Computed values

formula & space group & theory & vibrational entropy (50 K) [J/(mol K)] & vibrational entropy (100 K) [J/(mol K)] & vibrational entropy (200 K) [J/(mol K)] & vibrational entropy (298 K) [J/(mol K)] & vibrational entropy (600 K) [J/(mol K)] & vibrational entropy (1000 K) [J/(mol K)] & experiment \\
\hline
Ga3Na4Ge3O12Cl sodalite & - & r2SCAN meta-GGA & 44 & 147 & 345 & 504 & 846 & 1122 & - \\
Mn2FeSbO6 & P21/c & r²SCAN+U & 11 & 47 & 129 & 199 & 351 & 473 & - \\
SnGe3O8 & #71 & r2SCAN meta-GGA & 6 & 31 & 106 & 179 & 349 & 492 & - \\
W6PCl17 & #5 & r²SCAN+U+rVV10 & 106 & 278 & 569 & 778 & 1176 & 1476 & - \\
AlGa2Sb3 & #119 & r²SCAN+rVV10 & 34.2 & 84.6 & 164.4 & 218.4 & 319.2 & 394.8 & - \\
HfNBr & #59 & r²SCAN+rVV10 & 12.3 & 32.4 & 64.2 & 87.0 & 133.8 & 170.7 & - \\
GeSiS3 & #14 & r²SCAN+rVV10 & 16.5 & 47.0 & 100.0 & 140.0 & 220.0 & 282.0 & - \\
Sr6TeSe2S3 & #12 & r²SCAN+rVV10 & 53 & 168 & 342 & 455 & 659 & 811 & - \\
Na5GeP3 & #14 & r2SCAN meta-GGA & 27.0 & 93.6 & 209.7 & 290.7 & 441.9 & 555.3 & - \\
maricite-type FeNaPO4 & - & r²SCAN+U & 7.7 & 33.6 & 87.5 & 132.3 & 230.3 & 312.9 & - \\
UFeSr2O6 & #14 & r²SCAN+U & 20 & 70 & 170 & 247 & 405 & 529 & - \\
SnNiCu2O4 & #10 & r²SCAN+U & 16.0 & 52.0 & 120.0 & 176.0 & 297.6 & 395.2 & - \\
SnPtSr2O6 & #14 & r2SCAN meta-GGA & 15 & 59 & 151 & 225 & 379 & 502 & - \\
MnP-type FeAs & Pnma & r2SCAN meta-GGA & 2.6 & 14.2 & 38.4 & 55.8 & 89.2 & 114.4 & standard entropy 62.5 J/(mol K) (westerveldite, 298.15 K) \\
SrLiBO3 & #14 & r2SCAN meta-GGA & 6.0 & 25.2 & 68.4 & 104.4 & 186.6 & 256.2 & - \\
Cu2C2N3H2Br2 & #15 & r2SCAN meta-GGA & 42 & 98 & 180 & 240 & 370 & 485 & - \\
CuTmB5O10 & #72 & r2SCAN meta-GGA & 12 & 53 & 144 & 226 & 432 & 620 & - \\
RbZnBP2O8 & P-1 & r2SCAN meta-GGA & 29 & 75 & 160 & 230 & 399 & 547 & - \\
CoSr3N3 & #176 & r2SCAN meta-GGA & 16.1 & 56.0 & 130.2 & 185.5 & 297.5 & 384.3 & - \\
TiIrSi & Pnma & r2SCAN meta-GGA & 6.0 & 23.4 & 56.7 & 81.6 & 130.5 & 168.0 & - \\
SnK2O3 & #62 & r2SCAN meta-GGA & 17.4 & 54.6 & 118.2 & 165.0 & 259.8 & 334.2 & - \\
GaInCu2S4 & #121 & r2SCAN meta-GGA & 30.4 & 86.4 & 180.8 & 250.4 & 382.4 & 482.4 & - \\
ScCrO3 & Pnma & r²SCAN+U & 2.5 & 13.0 & 46.0 & 78.0 & 151.0 & 211.5 & - \\
CdSbP & #5 & r²SCAN+rVV10 & 20.4 & 48.0 & 88.2 & 115.2 & 165.6 & 203.4 & - \\
CH4LiO3P & P21/c & r²SCAN+rVV10 & 13 & 36 & 83 & 124 & 227 & 323 & - \\
ZrMnBa2Se5 & #36 & r²SCAN+rVV10 & 55.8 & 148.5 & 281.7 & 366.3 & 520.2 & 634.5 & - \\
InY3O & #221 & r2SCAN meta-GGA & 18.0 & 59.5 & 125.5 & 170.5 & 254.0 & 317.0 & - \\
MoO3 & #176 & r2SCAN meta-GGA & 6.4 & 21.6 & 53.6 & 79.6 & 136.4 & 184.0 & MoO3 (orthorhombic, Pnma): standard entropy 77.7 J/(mol K) (298 K) \\
CoSc2TiO6 & R3 & r²SCAN+U & 5 & 31 & 103 & 171 & 321 & 442 & - \\
PtAgSr2O6 & #14 & r2SCAN meta-GGA & 22 & 74 & 173 & 251 & 410 & 534 & - \\
VOBr & Pmmn & r²SCAN+U+rVV10 & 8.4 & 24.0 & 53.4 & 76.5 & 123.9 & 160.8 & - \\
Mg2SrS3 & #164 & r2SCAN meta-GGA & 10.2 & 46.2 & 119.4 & 172.2 & 272.4 & 348.0 & - \\